When VPd2/Si (100) is calculated with r2SCAN with HSE06 band edges (remark: this method failed its lab check), the n-type Schottky barrier height is 0.61 eV and the p-type Schottky barrier height is 0.51 eV.
We ran r2SCAN+rVV10 with HSE06 band edges on tetragonal Zr2Ni (110) on trigonal ZrSe2 (0001) (remark: this method failed a lab check: a barrier's change between two metals on one substrate) and found that its n-type Schottky barrier height is 0.153 eV and its p-type Schottky barrier height is 0.693 eV.
When cubic TiN (100) on tetragonal ThOTe (001) is calculated with r2SCAN+rVV10 with HSE06 band edges (remark: this method failed a lab check: a barrier's change between two metals on one substrate), the n-type Schottky barrier height is -0.395 eV and the p-type Schottky barrier height is 0.937 eV.
When bcc Ta (110) on tetragonal BaTiO3 (110) is calculated with r2SCAN+rVV10 with HSE06 band edges (remark: this method failed a lab check: a barrier's change between two metals on one substrate), the n-type Schottky barrier height is 0.03 eV and the p-type Schottky barrier height is 3.26 eV.
When tetragonal FePt (001) on orthorhombic CaZrO3 (100) is calculated with r2SCAN+rVV10 with HSE06 band edges (remark: this method failed a lab check: a barrier's change between two metals on one substrate), the n-type Schottky barrier height is 1.39 eV and the p-type Schottky barrier height is 4.25 eV.
We ran r2SCAN+rVV10 with HSE06 band edges on C15 NdMg2 (111) on rhombohedral InSe (0001) (remark: this method failed a lab check: a barrier's change between two metals on one substrate; 4f levels left out) and found that its n-type Schottky barrier height is 0.46 eV and its p-type Schottky barrier height is 0.67 eV.
When monolayer ZrS2 on Ta(110) is calculated with r2SCAN+rVV10 with HSE06 band edges (remark: the sheet didn't stay whole; this method failed a lab check: a barrier's change between two contacts, against spectra), the n-type Schottky barrier height is 0.629 eV and the p-type Schottky barrier height is 1.36 eV.
When hexagonal TaSi2 (0001) on orthorhombic LaOS (111) is calculated with r2SCAN+rVV10 with HSE06 band edges (remark: this method failed a lab check: a barrier's change between two metals on one substrate), the n-type Schottky barrier height is 1.68 eV and the p-type Schottky barrier height is 0.84 eV.
When cubic CoSi2 (111) on rhombohedral MgCN2 (01-12) is calculated with r2SCAN+rVV10 with HSE06 band edges (remark: this method failed a lab check: a barrier's change between two metals on one substrate), the n-type Schottky barrier height is 2.61 eV and the p-type Schottky barrier height is 2.42 eV.
We ran r2SCAN+rVV10 with HSE06 band edges on Ga (010) deposited on YOF (0001) and found that its n-type Schottky barrier height is 3.02 eV.
We ran r2SCAN with HSE06 band edges on PtSi/Si (100), with interfacial Ir (remark: this method failed its lab check) and found that its n-type Schottky barrier height is 0.83 eV and its p-type Schottky barrier height is 0.29 eV.
We ran r2SCAN+rVV10 with HSE06 band edges on Au(111) on Sn-ended SrSnO3(010) (orthorhombic perovskite structure) and found that its n-type Schottky barrier height is 1.64 eV.
When Ag(111) on Sc2Si2O7(111) (thortveitite structure) is calculated with r2SCAN+rVV10 with HSE06 band edges, the n-type Schottky barrier height is 2.24 eV.
We ran r2SCAN with hybrid band edges on a film of a-ZrO1.45N0.36 on 4H-SiC (remark: a learned potential made the glass; this method failed a lab check: barrier for electrons) and found that its electron barrier height is -0.127 eV.
We ran r2SCAN+rVV10 with HSE06 band edges on cubic LiZn (100) on tetragonal InGaSb2 (100) [zincblende (110)] (remark: this method failed a lab check: a barrier's change between two metals on one substrate) and found that its n-type Schottky barrier height is -0.08 eV and its p-type Schottky barrier height is 0.20 eV.
When TaSn2/GaN (000-1) is calculated with r2SCAN with HSE06 band edges (remark: this method failed its lab check), the n-type Schottky barrier height is 2.12 eV and the p-type Schottky barrier height is 1.03 eV.